Simulation summary

[hybrid DFT (HSE06)] Zr2Co [I4/mcm]: unit cell volume = 219.4 Å³, number of formula units Z = 4, volume per atom = 18.28 Å³
[r2SCAN+D4] BiIrBr [P-3m1]: unit cell volume (Z = 2) = 159.4 Å³
[hybrid DFT (HSE06)] ordered AlAs0.8Sb0.2 [I-4]: unit cell volume = 480.5 Å³, number of atoms in the cell = 20
[DFT (r2SCAN)] Bi2O2S [P-3m1]: unit cell volume (5 atoms) = 92.58 Å³
[PET-MAD-S 1.6 (machine-learned potential)] AlB6N4P3 [Cm] (remark: doubtful: it relaxed to a cell whose proportions differ from the given one's by over 8%): unit cell volume = 261.3 Å³, number of formula units Z = 2, volume per atom = 9.333 Å³
[DFT (r2SCAN)] YInS3 [R-3]: unit cell volume (hexagonal axes) = 714.0 Å³, number of formula units Z = 6
[DFT (LDA)] PbTiO3 [Amm2]: unit cell volume = 119.8 Å³, number of formula units Z = 2, volume per atom = 11.98 Å³
[DFT (PBE)] Y5Co5Ga [Cmcm]: unit cell volume (Z = 4) = 845.7 Å³
[HSEsol] PtRhCuAl3 [I4/mmm]: unit cell volume = 319.8 Å³, number of atoms in the cell = 24
[DFT (r2SCAN)] Sr4NiAu [P4/mmm]: unit cell volume (6 atoms) = 210.4 Å³, volume per atom = 35.06 Å³
[DFT (PBEsol)] L10 NiFe [P4/mmm]: unit cell volume (2 atoms) = 21.54 Å³, volume per atom = 10.77 Å³
[DFT (r2SCAN)] Zr4Ga3Ge [Pmm2]: unit cell volume (8 atoms) = 152.6 Å³, volume per atom = 19.08 Å³
[r2SCAN+U] Mo19O49 [P1]: unit cell volume (Z = 1) = 1252 Å³
[PET-MAD-S 1.6+D3(BJ) (machine-learned potential)] GaSbO4 [P1]: unit cell volume (24 atoms) = 298.5 Å³
[rVV10] CeOs4P12 [Im-3]: unit cell volume = 552.2 Å³, number of formula units Z = 2
[DFT (PBE)] HfTiN2 [P-3m1]: unit cell volume = 44.38 Å³, number of formula units Z = 1